Simulation summary

Crystal & Space group & Theory & Result \\
\hline
sphalerite (ZnS) & - & PBEsol+D3 & unit cell volume 152.5 Å³; number of atoms in the cell 8 \\
Pd$_3$Ni$_3$Ag$_2$AuGa$_6$ & R3, no. 146 & r²SCAN+rVV10 & unit cell volume (hexagonal axes) 689.2 Å³; number of formula units Z 3; volume per atom 15.32 Å³ \\
SnSiC$_2$ & R3m, no. 160 & optB88-vdW & unit cell volume (hexagonal axes) 164.4 Å³; number of formula units Z 3 \\
Mg$_8$Rh$_2$Au & C2/m, no. 12 & r2SCAN & unit cell volume 396.4 Å³; number of formula units Z 2 \\
K2BaMgP2 & P-4m2 & r2SCAN & unit cell volume 195.4 Å³; number of atoms in the cell 6 \\
MgAl$_2$Se$_4$ & I$\bar{4}$, no. 82 & vdW-DF3-opt2 & unit cell volume 353.8 Å³; number of formula units Z 2 \\
LaVS$_4$ & I4$_1$/a, no. 88 & HSE06 & unit cell volume (24 atoms) 565.1 Å³ \\
MgZr$_3$N & Pm$\bar{3}$m, no. 221 & r2SCAN & unit cell volume 92.25 Å³; number of atoms in the cell 5; volume per atom 18.45 Å³ \\
LiBO$_2$ & Cmc2$_1$, no. 36 & HSE06 & unit cell volume (16 atoms) 154.2 Å³ \\
Zr$_3$Fe$_8$Al & P3m1, no. 156 & r2SCAN & unit cell volume 172.3 Å³; number of formula units Z 1 \\
Sr$_3$Cr$_2$O$_5$F$_2$ & I4/mmm, no. 139 & PBE+U & unit cell volume (24 atoms) 329.0 Å³ \\
CdZn$_2$Te$_3$ & P6$_3$mc, no. 186 & PBE & unit cell volume (12 atoms) 383.9 Å³ \\